Computed values

PbZrF$_6$ in C2/m; r²SCAN; mass density 6.18 g/cc; cohesive energy of the solid 5.25 eV per atom; vs experimental value: PbZrF6 (Cmme): density = 5.9 g/cm³
PbCdP2Se6 in P-1; r²SCAN; mass density 5.13 g/cc; cohesive energy of the solid 2.98 eV per atom
Zr4Ag3 in I4/mmm; r²SCAN; mass density 7.92 g/cc; energy above the convex hull of competing phases 16 meV per atom; cohesive energy of the solid 4.58 eV per atom; Fermi-level density of states 0.49 per eV per atom
RbKTe$_3$ in Pmmn; r²SCAN; mass density 4.35 g/cc; energy above the convex hull of competing phases 10 meV per atom; cohesive energy of the solid 2.54 eV per atom
Si7O2N7H3 in P1; r²SCAN; mass density 2.27 g/cc; cohesive energy of the solid 5.45 eV per atom
Ba$_3$CrO$_5$ in I4/mcm; r²SCAN; mass density 5.81 g/cc; energy above the convex hull of competing phases -8 meV per atom; cohesive energy of the solid 5.43 eV per atom
Nb$_2$Se$_3$S in P3m1; optB86b-vdW; mass density 6.03 g/cc; Fermi-level density of states 0.96 per eV per atom
V$_2$BeBP in P$\bar{6}$m2; r²SCAN; mass density 4.86 g/cc; Fermi-level density of states 0.289 per eV per atom